First-principles data

Pt (platinum) by EAM (force field) -> unit cell volume 60.24 Å³, number of atoms in the cell 4, volume per atom 15.06 Å³
tetragonal Nb₂Co₂GaAs [No. 122] by r2SCAN -> unit-cell volume 364.3 Å³, number of atoms in the cell 24, volume per atom 15.18 Å³
InS [C2/m] by r²SCAN+D4 -> volume of the unit cell (Z = 4) 191.3 Å³
monoclinic La₂YbNbO₆ [No. 14] by r2SCAN -> conventional cell volume (20 atoms) 283.4 Å³
bcc elemental bismuth by MACE-MPA-0 (machine-learned potential) -> conventional cell volume (2 atoms) 62.77 Å³
NiAlF6 [R-3] by r²SCAN+U -> cell volume V (hexagonal axes, Z = 3) 261.8 Å³
trigonal Cd₂Hg₃Zn₃Se₈ [No. 156] by PET-MAD-S 1.6 (machine-learned potential) -> volume of the unit cell 428.9 Å³, number of formula units Z 1
ScTiSi [P4/nmm] by vdW-DF3-opt2 -> unit cell volume 106.8 Å³, number of atoms in the cell 6